r2SCAN predicts that Mo solute in Ag at 700 K has a free energy of segregation to grain boundaries of -0.044 eV, a segregation energy at the deepest site of -0.066 eV and a volume added per dissolved atom of 1.73 Å³.

r2SCAN predicts that S solute in Cu at 750 K has a free energy of segregation to grain boundaries of -0.939 eV, a segregation energy at the deepest site of -1.27 eV and a volume added per dissolved atom of 3.91 Å³.